Computed values

[PBEsol] L12 CuAu3, using the LiAu3 cell parameters: calculated bandgap energy = 0.00 eV [experimental value: unstrained CuAu3 (ordered L1_2, Pm-3m): band gap 0 eV (metallic, no gap)]
[HSEsol] potassium yttrium telluride (KYTe2) (R-3m, rhombohedral): magnetic moment per atom = 0.00 μB per atom
[PBE] A15 V3As (Pm-3n): modulus of rigidity = 109 GPa, modulus of elasticity = 276 GPa
[r²SCAN+U] MnVF6 (P42nm): largest atomic magnetic moment = 4.22 Bohr magnetons, magnetisation μ0M = 0.00 T, energy gain of the FM state over the most stable alternative spin configuration = -2 meV per magnetic atom
[PBEsol] CaBr2 (Fm-3m): min. optical phonon freq. at Γ (imag. as negative) = 120.5 cm⁻¹
[HSE06] calcium cadmium sulfide (CaCdS2) (P4/mmm, tetragonal): calculated bandgap energy = 1.11 eV
[PBEsol+DMFT at 600 K with a fixed double counting, paramagnetic] L21 Co2ZrSn, double counting: fixed, kelvin: 600: calculated paramagnetic-phase band gap from dynamical mean-field theory = 0.0 eV, DMFT mass renormalization = 2.2, γ_DMFT per f.u. = 28.7 mJ/(mol K²), maximum persistent local magnetic moment along one axis in the paramagnetic state (DMFT) = 0.6 Bohr magnetons, maximum root-mean-square z component of the instantaneous local moment in DMFT = 1.47 Bohr magnetons
[r²SCAN+U] Mn2O(PO4) (C2/c): ρ = 3.97 g/cm³
[PBEsol] intermetallic RuAl (P3m1, trigonal): ab-plane ρ × λ = 10.66 10⁻¹⁶ Ω m², ρλ along the c-axis = 23.57 10⁻¹⁶ Ω m²
[PBEsol] PbMnO(BO3) (Pnma, orthorhombic): largest atomic magnetic moment = 3.07 Bohr magnetons, magnetisation μ0M = 0.00 T, energy gain of the FM state over the most stable alternative spin configuration = -3 meV per magnetic atom
[r²SCAN+rVV10] K2BrCl5 (P21/c): magnetic moment per atom = 0.00 μB per atom
[r²SCAN] strontium palladium hydride (SrPdH3) (Pm-3m, cubic): E_form = -0.58 eV/atom